Computed values

compound; functional; remark; static dielectric constant
Ta2O5-HfO2-SiO2 glass (molar ratio 31.6:52.6:15.8); r²SCAN; a learned potential made the glass; 15.041